First-principles data

At the r²SCAN+D4 level, orthorhombic ZrCl3 (space group Cmcm) shows a net magnetic moment of 0.00 μB per formula unit.
According to GGA-PBEsol, orthorhombic Cs3VCr2F12 (space group Amm2) (remark: another spin order may be lower) has a net moment per formula unit of 8.00 μB.